Calculated properties

Q: What does DFT-r2SCAN give for MgHf₅Rh₆ (No. 71)?
A: The reflectance dip wavelength is 510 nm and the reflectivity at the dip is 34 %.

Q: What does optB88-vdW give for CoPtAl₂ (No. 26)?
A: The computed band-gap energy is 0.00 eV.